compound	symmetry	system	method	result
NiMg2SrF8	P2/m	all spins aligned parallel	LDA+U	net moment 0.17 μB per atom
Mg2Ge2P3As	Pm	-	PBEsol	volume 22.8 Å³ per atom